Task: estimate the r2SCAN result for orthorhombic Sr4AuZn3 (Pmm2) (-3% biaxial strain parallel to (001), zero out-of-plane strain) (remark: doubtful).
Answer: ΔE vs. the undeformed cell 12.94 meV atom⁻¹

Q: What does r2SCAN give for trigonal Ca4Bi2O9 (P-3c1)?
A: The Pugh's ratio B/G is 2.19, the longitudinal sound velocity is 5.66 km s⁻¹, the transverse acoustic velocity is 3.02 km s⁻¹, the average speed of sound is 3.37 km s⁻¹, the Debye temperature θD is 412 K and the minimum lattice contribution to the thermal conductivity is 1.1 W/m·K.